C24H30F8N2O6 in P-1, No. 2 by r2SCAN+rVV10 → ΔHf -0.45 eV/atom
hexagonal ZnIn2S4 in P-3m1 by r2SCAN+rVV10 → ΔHf -0.76 eV/atom